formula & symmetry & system & functional & remark & result \\
\hline
titanium rhodium iridium antimonide (Ti$_2$RhIrSb$_2$) & Pm & - & r2SCAN meta-GGA & - & average Ti Bader charge 1.49 e; average Rh Bader charge -1.33 e; average Ir Bader charge -1.68 e; average Sb Bader charge 0.01 e \\
MgCr2Te4 & Fd-3m & - & r²SCAN+rVV10 & - & mean Cr spin magnetic moment including the spin polarization it induces 3 Bohr magnetons \\
Ta-Mo-Rh compound Ta$_3$Mo$_2$Rh & Cmmm & - & r2SCAN meta-GGA & - & calculated E$_g$^SOC 0.00 eV \\
BaZnOTe & Cmcm & - & r²SCAN+rVV10 & - & distance to the convex hull 72 meV per atom; cohesion energy 4.13 eV per atom; ρ$_{calc}$ 6.21 g cm⁻³; energy of formation including the spin-orbit interaction -1.814 eV per atom \\
CrTa2F12 & P-1 & - & r²SCAN+U+rVV10 and HSE06 & - & ε$_{inf}$ 2.26; ionic permittivity 3.09; index of refraction (n) 1.50; birefringence Δn 0.006; sub-bandgap reflectance 0.040; electronic contribution to the polarizability 14.3 Å³ per formula unit \\
Au$_2$B$_2$Se$_3$S & C2 & - & r2SCAN meta-GGA & has imaginary modes & frequency of the most unstable phonon mode -24 cm⁻¹; upper limit of the phonon spectrum 627 cm⁻¹; highest LO phonon frequency at Γ 606 cm⁻¹ \\
barium titanium telluride (BaTiTe$_3$) & P6$_3$/mmc & - & r²SCAN+rVV10 & - & Drude plasma energy ħΩ_p 1.94 eV; rms band velocity at the Fermi level 3.33 ×10⁵ m/s; ρ$_{0λ}$ product 48.0 ×10⁻¹⁶ Ω m²; minimum plasma frequency 1.50 eV; ħω_p (max) 2.61 eV; resistivity–mean free path product along the best axis 30.2 ×10⁻¹⁶ Ω m² \\
scandium nickel germanide (Sc$_2$Ni$_2$Ge$_3$) & Cmcm & -0.5% biaxial strain in the (001) plane & r2SCAN meta-GGA & - & V/N 15.6 Å³ per atom \\
gold aluminum telluride (AuAlTe$_2$) & P4$_2$/m & - & HSE06 hybrid DFT & - & calculated energy gap 2.43 eV \\
ScLa$_2$Te$_2$S$_2$ & I4/mmm & - & r²SCAN+rVV10 & - & imaginary dielectric function ε$_2$ (interband only) at 3 eV 9.3; imaginary dielectric function ε$_2$ (interband only) at 5 eV 10 \\
Sc-Cu-Au-In compound Sc$_6$CuAuIn$_4$ & I4/mmm & +3% biaxial strain in the (001) plane & HSE12s & - & V/N 21.7 Å³ per atom \\
sodium mercury tin iodide (Na$_2$HgSnI$_6$) & R3 & - & r²SCAN+rVV10 & - & ΔH$_f$ -0.80 eV per atom \\